Compound & Case & Theory & Remark & Result \\
\hline
Ga replacing Si at the interface between Si(001) and SiO$_2$, graded interface structure & 0.42×10¹⁴ cm⁻² & r2SCAN & includes band bending; an idealized interface; this method failed its lab check & potential step from the dopant (rise of SiO2's bands against Si's) 0.27 eV \\
H_i at the SiO$_2$/4H-SiC(0001) interface & 1.74×10¹⁴ cm⁻² & r2SCAN & includes band bending; an idealized interface; this method failed its lab check & potential step from the dopant (rise of SiO2's bands against SiC's) -0.19 eV \\